First-principles data

Q: What does DFT-r2SCAN give for orthorhombic Sr2Zn3In (Fmmm)?
A: The cell volume V is 1275 Å³ and the number of formula units Z is 8.